Au₃Ag₂MgBa (space group C2, No. 5) was studied in MACE-MPA-0 (machine-learned potential) (remark: without LO-TO splitting), where its highest-frequency Γ mode without LO–TO splitting equals 230 1/cm.

palladium silicide (101̄0) grown on copper(110), coincidence cell 2 was studied in r2SCAN+rVV10, where its interfacial work of separation equals 3.40 J/m^2, its shortest distance across the interface equals 2.41 Å and its contact potential difference V_CPD equals 0.131 eV.

lithium chloride (100) grown on hafnium triselenide (001) was studied in r2SCAN+rVV10, where its interfacial work of separation equals 0.27 J/m^2, its shortest distance across the interface equals 3.19 Å and its interface dipole potential step ΔV equals 0.22 eV.

Within r2SCAN, Bi₂Ba₅O₁₀ (space group Cc, No. 9) is found to have a single-axis rms displacement u_rms (Ba, 0 K) of 0.041 Å, a single-axis rms displacement u_rms (Bi, 0 K) of 0.029 Å and a single-axis rms displacement u_rms (O, 0 K) of 0.067 Å.

PdFr₂Br₅ (space group P4/mmm, No. 123) was studied in r2SCAN+rVV10, where its linear pressure coefficient of E_g equals -50.0 meV/GPa, its computed derivative of the band gap with respect to ln V equals 0.67 eV, its computed direct-gap volume deformation potential a_V equals 0.19 eV and its bulk modulus of elasticity equals 13.4 GPa.

Within HSE06, the InBiBa₂S₅ (100) surface (space group Cmc2₁, No. 36) (terminated by InBiBa2S5 over InBiBa2S5, from the bulk band edges) is found to have a surface ionization energy of 5.3 eV.

MnTl₂Br₄Cl (space group P4/mmm, No. 123) was studied in HSE06, where its computed single-spin-channel band gap equals 4.00 eV.

Within r2SCAN, MoNbHf (space group I4mm, No. 107) is found to have a formation energy per atom of -0.1 eV atom⁻¹.

Within r2SCAN, NaSr₂CmTi₄O₁₂ (space group P4̄2m, No. 111) is found to have an effective density of states at the valence band edge at 300 K of 1.8e+20 cm^-3, a splitting between the top valence band and the next same-spin band of 0.00 eV and an energy distance to the opposite-spin VBM of 0.08 eV.

Within r2SCAN, InBa₂O₄ (space group I4/mmm, No. 139) is found to have a partial DOS of Ba 5d states at E_F per eV and Ba atom of 0.030, a partial DOS of In 5s states at E_F per eV and In atom of 0.004, a partial DOS of In 5p states at E_F per eV and In atom of 0.011 and a partial DOS of O 2p states at E_F per eV and O atom of 0.58.

Within r2SCAN, AuCu3-type Tl₃Tm is found to have a DOS(E_F) of 0.47 per eV per atom.

Zr₆Rb₄BCl₁₈ (space group C2/m, No. 12) was studied in HSE06, where its computed minimum direct band gap equals 0.66 eV.

Within HSE06, Co incorporated on the Zr sublattice (Co_Zr) in ZrMg₄N₄ (space group P1̄, No. 2) is found to have a (1+/0) charge transition level above the VBM of 0.61 eV, a (1+/0) charge transition level below the CBM of 1.80 eV, a (0/1−) charge transition level above the VBM of 1.10 eV, a (0/1−) charge transition level below the CBM of 1.31 eV, a (1−/2−) charge transition level above the VBM of 2.25 eV and a (1−/2−) charge transition level below the CBM of 0.16 eV.

Within r2SCAN+rVV10, RhPdTe₄ (space group P2/m, No. 10) is found to have a Pd 4d PDOS per atom integrated over occupied states of 9.1, an occupied Pd 4d band center relative to the Fermi level of -3.71 eV, a Rh 4d PDOS per atom integrated over occupied states of 8.3, an occupied Rh 4d band center relative to the Fermi level of -2.71 eV, a Te 5s PDOS per atom integrated over occupied states of 1.8 and an occupied Te 5s band center relative to the Fermi level of -11.56 eV.

Within r2SCAN, SnCu₄ (space group I4/m, No. 87) ((001) biaxial strain, ε = -0.8%) (remark: without LO-TO splitting) is found to have a highest-frequency Γ mode without LO–TO splitting of 204 1/cm.

Within r2SCAN, Zn₂Zr₆Sc (space group C2/m, No. 12) is found to have an unscreened plasma energy of the conduction electrons of 2.69 eV, a lowest principal unscreened plasma frequency of 2.21 eV, a position of the lowest plasmon resonance of 15.32 eV, a plasmonic quality factor −ε_1/ε_2 at 633 nm of 0.10, a solar absorptivity of the opaque material of 40 % and a visible light transmittance of a 10 nm film of 20 %.

Within LDA, ordered AlP₀.₈₇₅As₀.₁₂₅ (space group F4̄3m, No. 216) (with the lattice vectors of Ga₈P₇As) is found to have a computed direct gap E_g,dir of 1.341 eV.

Hf4C2BiSe (space group P-6m2) was studied in r2SCAN, where its formation energy per atom equals -1.0 eV atom⁻¹.

Within r2SCAN, Hf3Mn4Si4 (space group Immm) is found to have a total magnetic moment per atom of 0.0 μB/atom.

Within r2SCAN + spin-orbit coupling, Al₂GaAs₃ (space group Cc, No. 9) is found to have an intrinsic conductivity per unit relaxation time (σ/τ) at T = 900 K of 0.00027 ×10¹⁸ per Ω m s.

TaTiB₄ (space group Immm, No. 71) was studied in r2SCAN, where its absolute value of the nuclear quadrupole coupling constant of tantalum equals 591 MHz, its position of the highest-frequency peak in the tantalum NQR spectrum equals 125 MHz, its B-site V_zz equals 0.13 ×10²¹ V/m², its EFG asymmetry (B) equals 0.12, its absolute value of the nuclear quadrupole coupling constant of boron equals 0.126 MHz and its position of the highest-frequency peak in the boron NQR spectrum equals 0.063 MHz.

K2AcNpO6 (space group P21/c) was studied in r2SCAN, where its hull distance equals 27 meV/atom, its cohesive energy per atom equals 5.47 eV atom⁻¹, its ρ_calc equals 6.13 g/cm^3 and its DFT+SOC formation energy equals -2.845 eV atom⁻¹.

Al₃AuSr₂ (space group Fmmm, No. 69) was studied in r2SCAN, where its 11 component of the elastic stiffness tensor in Voigt notation equals 36.6 GPa, its 12 component of the elastic stiffness tensor in Voigt notation equals 34.0 GPa, its 13 component of the elastic stiffness tensor in Voigt notation equals 36.8 GPa, its 22 component of the elastic stiffness tensor in Voigt notation equals 107 GPa, its 23 component of the elastic stiffness tensor in Voigt notation equals 32.3 GPa and its 33 component of the elastic stiffness tensor in Voigt notation equals 106 GPa.

Lu incorporated on the Hf sublattice adjacent to S incorporated on the O sublattice (Lu_Hf–S_O) in monoclinic HfO₂ (space group P2₁/c, No. 14) was studied in HSE06 (remark: a level of Lu_Hf–S_O may be missing), where its (3+/1+) charge transition level above the VBM equals 1.70 eV, its (3+/1+) charge transition level below the CBM equals 3.98 eV, its (1+/1−) charge transition level above the VBM equals 2.31 eV and its (1+/1−) charge transition level below the CBM equals 3.38 eV.

Within r2SCAN, SrSiP₂ (space group I4̄2d, No. 122) is found to have a B_0 of 60 GPa.

Within r2SCAN+rVV10, La₃As₂Te (space group P3̄m1, No. 164) is found to have a mean La Bader volume of 23.6 Å³, a mean As Bader volume of 35.7 Å³ and a mean Te Bader volume of 42.7 Å³.

Within HSE06, FeThI (space group P-3m1) is found to have a computed energy gap of 0.0 eV.

Within r2SCAN, Ti4AuZn5 (space group C2/m) is found to have a plasma frequency of 3.07 eV, an RMS Fermi velocity of 3.07 ×10⁵ m/s, a ρ_0 × λ of 16.9 ×10⁻¹⁶ Ω m², a smallest principal plasma frequency of 2.21 eV, a maximum plasma frequency of 4.22 eV and a resistivity scaling figure of merit ρλ for the best axis of 9.28 ×10⁻¹⁶ Ω m².

Within r2SCAN, the Ga₂NbTa₂ (100) surface (space group P4/mbm, No. 127) (6.8 Å thick film) is found to have a near-Fermi-level density of states (DOS, window half-width ≈ 0.2 eV) of 0.760 states/eV per atom.

Within HSE06, Pa₂H₂SeS₂ (space group R3̄m, No. 166) is found to have a computed energy gap of 1.1 eV.

Within r2SCAN, ZnHf₅B₈ (space group Pmma, No. 51) is found to have a shear modulus of 195 GPa and an E-modulus of 450 GPa.

Within PET-OMAD-S (machine-learned potential), AlCu₂Ag (space group Pm, No. 6) (uniaxial [010] strain of +2.4%, laterally clamped) is found to have an E_strained − E_unstrained of 3.996 meV/atom and a stress along the uniaxial loading direction (positive for tension) of 3.708 GPa.